First-principles data

## Pd4Te (Fdd2, #43)
r2SCAN results
shear modulus G: 21.6 GPa
Young modulus: 61.7 GPa
Poisson's ratio: 0.42
mass per unit volume: 11.1 g/cm^3
bulk modulus: 132 GPa
Ranganathan–Ostoja-Starzewski anisotropy index: 0.66
lab value: Pd4Te (primitive cubic): density 11.4 g/cm³ (pycnometry)

## Pt4Fe (I4/m, #87)
r2SCAN results
shear modulus G: 76 GPa
Young modulus: 207 GPa

## TaTi2HfN4 (P2/m, #10)
r2SCAN results
shear modulus G: 175 GPa
Young modulus: 439 GPa
Poisson's ratio: 0.25
mass per unit volume: 10.3 g/cm^3
bulk modulus: 295 GPa
Ranganathan–Ostoja-Starzewski anisotropy index: 0.41

## NaY4BiTe4 (R-3m)
r2SCAN results
shear modulus G: 26 GPa
Young modulus: 66 GPa

## Ir2ZrCa (P4/mmm, #123)
r2SCAN results
shear modulus G: 58.5 GPa
Young modulus: 152 GPa
Poisson's ratio: 0.30
mass per unit volume: 11.4 g/cm^3
bulk modulus: 129 GPa
Ranganathan–Ostoja-Starzewski anisotropy index: 0.04

## BiLi2SbO6 (P222_1, #17)
r2SCAN results
shear modulus G: 56 GPa
Young modulus: 141 GPa

## PdTbGe (Pnma, #62)
r2SCAN results
shear modulus G: 52 GPa
Young modulus: 136 GPa

## GaSnO4B (Pnma, #62)
r2SCAN results
shear modulus G: 54 GPa
Young modulus: 135 GPa